First-principles data

Crystal & Symmetry & System & Theory & Theoretical band gap [eV] & experiment \\
\hline
rock-salt CaS & Fm-3m & at 1 GPa & GW (G0W0 from PBE) & 4.05 & CaS (Fm-3m) at ambient pressure: band gap = 4.4 eV \\